Simulation summary

The 121Sb Mössbauer spectrum of Sr2CdSbP (Cmc21) was studied in r2SCAN+rVV10, where its antimony isomer shift referenced to InSb equals 1.09 mm/s, its signed quadrupole coupling constant (QCC) of Sb equals 9.56 mm/s, its principal component of the electric field gradient at the antimony site equals -21.8 ×10²¹ V/m² and its Sb quadrupolar asymmetry parameter η_Q equals 0.70.
Recoil-free γ-ray resonance absorption by antimony-121 in Rb2PdSb2 (Cmcm) was studied in r2SCAN+rVV10, where its antimony isomer shift referenced to InSb equals -0.01 mm/s, its signed quadrupole coupling constant (QCC) of Sb equals -10.01 mm/s, its principal component of the electric field gradient at the antimony site equals 22.8 ×10²¹ V/m² and its Sb quadrupolar asymmetry parameter η_Q equals 0.06.
Recoil-free γ-ray resonance absorption by antimony-121 in FePdSbO6 (P-31c) was studied in r²SCAN, where its antimony isomer shift referenced to InSb equals 7.25 mm/s, its signed quadrupole coupling constant (QCC) of Sb equals -2.35 mm/s, its principal component of the electric field gradient at the antimony site equals 5.37 ×10²¹ V/m² and its Sb quadrupolar asymmetry parameter η_Q equals 0.00.
Within r²SCAN, recoil-free γ-ray resonance absorption by antimony-121 in TaV2Sb (P42/mmc) is found to have an antimony isomer shift referenced to InSb of 3.64 mm/s, a signed quadrupole coupling constant (QCC) of Sb of 2.60 mm/s, a principal component of the electric field gradient at the antimony site of -5.93 ×10²¹ V/m² and a Sb quadrupolar asymmetry parameter η_Q of 0.50.
Recoil-free γ-ray resonance absorption by antimony-121 in AgAuSb (F-43m) was studied in r²SCAN, where its antimony isomer shift referenced to InSb equals -1.73 mm/s and its signed quadrupole coupling constant (QCC) of Sb equals 0.00 mm/s.
Within r2SCAN+rVV10, recoil-free γ-ray resonance absorption by antimony-121 in Ba6RhSb2 (P-62m) is found to have an antimony isomer shift referenced to InSb of 1.20 mm/s, a signed quadrupole coupling constant (QCC) of Sb of 1.03 mm/s, a principal component of the electric field gradient at the antimony site of -2.35 ×10²¹ V/m² and a Sb quadrupolar asymmetry parameter η_Q of 0.00.
Within r²SCAN, recoil-free γ-ray resonance absorption by antimony-121 in Sc4SnC2Sb (P-6m2) is found to have an antimony isomer shift referenced to InSb of -0.66 mm/s, a signed quadrupole coupling constant (QCC) of Sb of 15.31 mm/s, a principal component of the electric field gradient at the antimony site of -34.9 ×10²¹ V/m² and a Sb quadrupolar asymmetry parameter η_Q of 0.00.